Calculated properties

* AgPtTeO6 in #15: r2SCAN shifted to the HSE06 gap calculated absorption onset energy minus bandgap 0.09 eV, energy at which direct absorption first reaches 10 per micrometre 1.43 eV, optical absorption coefficient for vertical transitions at a wavelength of 589 nm 46 per μm, η_max of an ideal 0.5 μm thick solar cell (direct transitions only) 30.8 %
* U2O2Cl5 in #65: r2SCAN+U shifted to the HSE06 gap calculated absorption onset energy minus bandgap 0.01 eV, energy at which direct absorption first reaches 10 per micrometre 1.35 eV, optical absorption coefficient for vertical transitions at a wavelength of 589 nm 0.00 per μm
* YPuNBr3 in #12: r2SCAN+rVV10 shifted to the HSE06 gap calculated absorption onset energy minus bandgap 0.32 eV, energy at which direct absorption first reaches 10 per micrometre 3.57 eV, optical absorption coefficient for vertical transitions at a wavelength of 589 nm 0.00 per μm, η_max of an ideal 0.5 μm thick solar cell (direct transitions only) 11.7 %
* RbZn4P3 in #123: r2SCAN shifted to the HSE06 gap calculated absorption onset energy minus bandgap 1.30 eV, energy at which direct absorption first reaches 10 per micrometre 3.14 eV, optical absorption coefficient for vertical transitions at a wavelength of 589 nm 0.55 per μm, η_max of an ideal 0.5 μm thick solar cell (direct transitions only) 12.7 %